formula	space group	theory	conventional cell volume [Å³]	number of formula units Z	volume per atom [Å³]
orthorhombic CoReO4	Cmmm, orthorhombic	DFT (PBEsol)	115.6	2	9.636